EuYbBe₂Si₂ [#164] by r²SCAN -> density 5.94 g/cc, cohesive energy 4.02 eV per atom, Fermi-level density of states 1.14 per eV per atom